Simulation summary

compound; symmetry; theory; calculated onset–gap separation (E_onset − E_gap) [eV]; photon energy at which the direct absorption coefficient reaches 10 μm⁻¹ [eV]; direct absorption coefficient at 589 nm [per μm]; ideal solar conversion efficiency of a 0.5 micron thick PV cell without phonon-assisted absorption [%]
C7H4AgNO2S2; P21/c; r2SCAN+rVV10 shifted to the HSE06 gap; 0.04; 2.91; 0.00; 9.7